Simulation summary

[r2SCAN] AgTiTeO₆ (space group C2/c): largest spin moment within a sphere = 0.47 μB, best other order less best altermagnet = -3.0 meV per magnetic atom
[r2SCAN] Au₂ZrGa (space group Fm3̄m): states at the Fermi level = 0.30 per eV per atom
[r2SCAN] KIO₃ (space group R3c): mean electron mass = 0.65 electron masses
[r2SCAN] Ga2SiAs (space group P-4m2): spin polarisation of the current, negative for the minority spin = 0.00 %, lowest plasma frequency of any direction = 3.50 eV, highest plasma frequency of any direction = 4.96 eV, resistivity times mean free path = 19.4 10⁻¹⁶ Ω m², resistivity times mean free path, along the best axis = 16.8 10⁻¹⁶ Ω m², resistivity times mean free path, along the worst axis = 28.1 10⁻¹⁶ Ω m²
[r2SCAN+rVV10 shifted to the HSE06 gap] Rb₂PdI₂Cl₂ (space group Pmm2): theoretical onset above band gap = 0.80 eV, onset of direct absorption at 10 per μm = 3.06 eV, direct absorption at 589 nm = 0.00 per μm, efficiency of an ideal solar cell 0.5 μm thick by direct absorption = 5.5 %
[r2SCAN] Ba₅AlI₄ (space group I4/m): volume = 44.8 Å³ per atom
[LDA] GaB₃As₃Sb (space group P3m1) (remark: without LO-TO splitting): top optical phonon = 667 cm⁻¹
[r2SCAN] MgPd₁₄Ag (space group Amm2): volume = 15.1 Å³ per atom
[r2SCAN+U+rVV10 shifted to the HSE06 gap] RbCrSbCl6 (space group C2): onset of direct absorption at 1 per μm = 3.41 eV, theoretical onset above band gap = 0.03 eV, onset of direct absorption at 10 per μm = 5.04 eV, direct absorption at 589 nm = 0.00 per μm, efficiency of an ideal solar cell 0.5 μm thick by direct absorption = 0.4 %
[r2SCAN] BaIr₂GaAs (space group I4mm): bulk modulus = 77 GPa
[PBEsol] TaWGe₂Si₂ (space group P4/mmm), (110) face, slab thickness = 4.6 Å: density of states within about 0.2 eV of the Fermi level = 0.634 states/eV per atom
[PET-OMat-S+D3(BJ) (machine-learned potential)] As2S2Se (space group R-3m): volume = 21.0 Å³ per atom